Computed values

r2SCAN predicts that dilute-limit Cu incorporation in ZrSn2 (space group Fddd, No. 70) (remark: it replaces Sn; with a chemical potential of -0.11 eV for the replaced atom) has a dissolution energy from the elemental solute of 1.14 eV.

r2SCAN gives dilute B_Ge in SrRh2Ge2 (space group I4/mmm, No. 139) (remark: with a chemical potential of -1.63 eV for the replaced atom) a dissolution energy from the elemental solute of -0.71 eV.

r2SCAN predicts that a dilute Ag solute in Y8Si11 (space group Imm2) (remark: it replaces Si; with a chemical potential of -0.2 eV for the replaced atom) has a dissolution energy from the elemental solute of 0.26 eV.

r2SCAN gives dilute-limit Sn incorporation in La3Ni3Zn (space group Cmcm, No. 63) (remark: it replaces Zn; with a chemical potential of -0.55 eV for the replaced atom) a dissolution energy from the elemental solute of -1.49 eV.

r2SCAN predicts that dilute-limit As incorporation in Ir (remark: it replaces Ir) has a dissolution energy from the elemental solute of 1.50 eV, a solution enthalpy at the solid solubility limit of 2.34 eV, a ΔV of 1.3 Å³ per solute atom and a strongest impurity–vacancy binding energy (vacancy on a neighbouring site) of 0.48 eV.

r2SCAN predicts that dilute La_Ta in hexagonal Ta2N (space group P-31m, No. 162) (remark: with a chemical potential of -0.39 eV for the replaced atom) has a dissolution energy from the elemental solute of 2.75 eV.

r2SCAN gives a dilute Rh solute in V6C5 (space group P3112) (remark: it replaces V; with a chemical potential of -1.21 eV for the replaced atom) a dissolution energy from the elemental solute of 1.67 eV.

r2SCAN gives dilute-limit Au incorporation in Chevrel-phase SrMo6S8 (remark: it replaces S; with a chemical potential of -1.55 eV for the replaced atom) a dissolution energy from the elemental solute of 0.99 eV.

r2SCAN predicts that dilute-limit Ca incorporation in Mn3Sn2 (space group Pnma, No. 62) (remark: it replaces Mn; with a chemical potential of -0.1 eV for the replaced atom) has a dissolution energy from the elemental solute of 0.35 eV.

r2SCAN predicts that dilute-limit Sb incorporation in TbAgPb (space group P63mc, No. 186) (remark: it replaces Pb; with a chemical potential of -0.69 eV for the replaced atom) has a dissolution energy from the elemental solute of -1.19 eV.